DFT results

Mg2Al in P63/mmc by PET-MAD-S 1.6 (machine-learned potential) => conventional cell volume (Z = 2) 120.6 Å³